Ca2Al2Se5 (P-3m1), (0001) plane strained biaxially by +1.5%, remaining dimensions unchanged; GLLB-SC; computed smallest direct gap: 2.303 eV